First-principles data

crystal	symmetry	method	remark	magnetic moment per formula unit [μB]
monoclinic LiZnBO3	Cc	r2SCAN	-	0.00
tetragonal In3GaN4	I-42m	r2SCAN	-	0.00
triclinic Fe2Cr3O12	P-1	r2SCAN+U+rVV10	-	0.00
monoclinic NbSe2I2	C2/m	r2SCAN+D4	-	0.00
hexagonal Nb2AlB6	P6/mmm	r2SCAN	-	0.00
hexagonal Ce2Mn3Cu9As7	P-6	r2SCAN	-	0.00
tetragonal WFeIr2	I4/mmm	PBEsol	-	2.16
HfCu2Si2	I4/mmm	r2SCAN	-	0.00
YScVO4	Pnma	r2SCAN+U	-	0.00
PbSnO3	R3c	PBE	-	0.00
monoclinic MgBe2(PO4)2	C2	r2SCAN+U	-	0.00
ZrCo2Ag	Pmma	r2SCAN	-	0.00
tetragonal MoB	-	r2SCAN	-	0.00
tetragonal NaNb9W4S2	P4/mmm	r2SCAN	-	0.00
trigonal Cr4HfSe8	P-3m1	LDA	another spin order may be lower	10.62
RhSi64	P-43m	r2SCAN	-	0.00
triclinic V4Mo2O13	P1	r2SCAN+U	-	6.00
rhombohedral LiVF3	R-3	r2SCAN+rVV10	-	0.00
trigonal Fe10Al6B	P-31m	r2SCAN	-	23.19
orthorhombic ScIn3O6	Ibca	r2SCAN	-	0.00
orthorhombic CuSiO3	Cmc2_1	r2SCAN+U	the magnetic order is undecided	0.00
YSbTe	P4/nmm	PBE	-	0.00
Mg6Cr2RhV9O24	C2/m	r2SCAN	-	12.00
trigonal VHf2S3Se3	P3m1	LDA (VWN)	another spin order may be lower	1.04
KV4O8	I4/m	r2SCAN	-	5.00
tetragonal Nb4VSi3	I4/mcm	r2SCAN	the magnetic order is undecided	0.00
orthorhombic Rb2NiAs2	Pnma	r2SCAN	-	0.00
Heusler Co2MnSi	Fm-3m	r2SCAN	-	5.00
trigonal CaMoAsO6	P312	r2SCAN	another spin order may be lower	1.00
trigonal SrCaBe4N4	P-3m1	r2SCAN	-	0.00
Li4CaCdO4	P-3m1	r2SCAN	-	0.00
cubic La2MnNiO6	Fm-3m	PBEsol	-	5.0